- ordered Cs0.25Na0.75PbCl3 [Im-3]: r²SCAN+rVV10 mean Cs Bader volume 38.8 Å³, mean Na Bader volume 10.6 Å³, mean Pb Bader volume 23.7 Å³, mean Cl Bader volume 35.8 Å³
- Ru2ScSiC [Cmcm]: r²SCAN mean Sc Bader volume 10.8 Å³, mean Ru Bader volume 17.4 Å³, mean Si Bader volume 12.5 Å³, mean C Bader volume 12.6 Å³
- ordered NbGe0.5Si0.5Sb [P-4m2]: r²SCAN mean Nb Bader volume 15.0 Å³, mean Ge Bader volume 17.6 Å³, mean Si Bader volume 16.7 Å³, mean Sb Bader volume 23.9 Å³
- (C4H6O2N2)(C4H4O4) [P-1]: r²SCAN+rVV10 mean C Bader volume 7.2 Å³, mean H Bader volume 4.0 Å³, mean O Bader volume 16.5 Å³, mean N Bader volume 13.1 Å³
- CrMn3P6Te2O24 [P1]: r²SCAN+U mean Mn Bader volume 11.4 Å³, mean Cr Bader volume 7.6 Å³, mean P Bader volume 2.8 Å³, mean Te Bader volume 17.8 Å³, mean O Bader volume 15.4 Å³
- Au4Y3Si2 [C2/m]: r²SCAN mean Y Bader volume 15.1 Å³, mean Au Bader volume 26.0 Å³, mean Si Bader volume 19.3 Å³
- La2PdSe3 [Pnma]: r²SCAN+rVV10 mean La Bader volume 21.8 Å³, mean Pd Bader volume 20.1 Å³, mean Se Bader volume 28.3 Å³
- InCu2Mg2 [P4/mbm]: r²SCAN mean Mg Bader volume 6.2 Å³, mean Cu Bader volume 23.0 Å³, mean In Bader volume 27.4 Å³